{"formula": "Mg2CdWTe6", "sg": "Imm2", "xc": "PBEsol", "formation energy per atom [eV atom⁻¹]": -0.05}